Simulation summary

crystal; space group; functional; conventional cell volume (hexagonal axes, Z = 3) [Å³]
BaSnTe2; R-3m; DFT (r2SCAN); 460.0